Crystal & Symmetry & Case & Functional & Remark & Electron effective mass m* [mₑ] \\
\hline
Hf2 Pt1 S3 Se3 & Cm, No. 8 & - & rVV10 & doubtful & 1.05 \\
Eu1 F6 Ti1 & Fm-3m, No. 225 & - & r2SCAN & - & 2.90 \\
margarosanite (Ca2PbSi3O9) & - & - & r2SCAN & - & 1.30 \\
Br6 K1 Li1 Mg2 & C2/c, No. 15 & - & r2SCAN+rVV10 & - & 0.40 \\
C10H2I2O2S2 & C2/c, No. 15 & - & HSE06+D3 & - & 3.76 \\
chalcopyrite AgInTe2 & - & - & r2SCAN+rVV10 & - & 0.08 \\
Al1 Ga3 Mg2 O8 & R3m, No. 160 & - & AM05 & - & 0.30 \\
C1 Cu1 Li1 O3 & Ibca, No. 73 & - & r2SCAN & - & 2.10 \\
Cu1 Pr2 S5 Tm1 & Cmc21, No. 36 & - & r2SCAN & - & 1.50 \\
PmCl2F & R3m & - & r2SCAN+rVV10 & - & 1.20 \\
Ag1 Br6 Cs2 Y1 & Fm-3m, No. 225 & - & r2SCAN+rVV10 & - & 0.45 \\
K2 Np1 Sc1 Se4 & P2/m, No. 10 & - & r2SCAN+rVV10 & - & 0.64 \\
C4H4O2 & P21, No. 4 & - & r2SCAN+rVV10 & - & 2.00 \\
Na2(HPO3F)2·5H2O & C2/c, No. 15 & - & r2SCAN+rVV10 & - & 0.56 \\
CsTlPdCl4 & Pmmm & - & r2SCAN+rVV10 & - & 1.30 \\
In1 O4 Sc1 Sr1 & Cmc21, No. 36 & - & r2SCAN & - & 0.46 \\
Nb1 O5 V1 & Pnma, No. 62 & - & r2SCAN & - & 0.77 \\
NaScAt4 & P2/m & - & r2SCAN+rVV10 & - & 1.20 \\
Ga1 Nb1 O4 & F-43m, No. 216 & - & HSE06 & - & 0.77 \\
Br2 H2 S1 Zn1 & Cmc21, No. 36 & - & r2SCAN+rVV10 & - & 0.61 \\
Cl5 F1 Ra1 Sn1 & Cm, No. 8 & - & r2SCAN+SOC & - & 0.53 \\
Br2 Cr2 O1 S1 & Pmmn, No. 59 & - & r2SCAN+rVV10 & - & 1.45 \\
Cd3Zn2Te4Se & Cm & at 3 GPa & vdW-DF & - & 0.08 \\
Mg2 Pb5 S5 Se2 & R3m, No. 160 & - & r2SCAN & - & 0.32 \\
Na4ScRh3O8 & R-3m & - & r2SCAN & - & 1.00 \\
C16H10ZnN4S4 & C2, No. 5 & under biaxial strain of +2% in the (010) plane, other dimensions fixed & HSE06+D3(BJ) & doubtful & 2.59 \\
Al1 B2 Ga2 P5 & Imm2, No. 44 & - & r2SCAN & - & 0.35 \\
Cu2(CH4N2S)(CN)2 & P21, No. 4 & - & r2SCAN & - & 0.83 \\
Be1 F4 Li1 Na1 & Pnma, No. 62 & - & r2SCAN & - & 0.70 \\
Bi6RuO12 & P-1 & - & HSE06 & - & 1.10 \\
C15H30O4 & P1 & - & r2SCAN+rVV10 & - & 1.30 \\
Ni1 O4 S1 & Cmcm, No. 63 & - & r2SCAN+U & - & 5.60 \\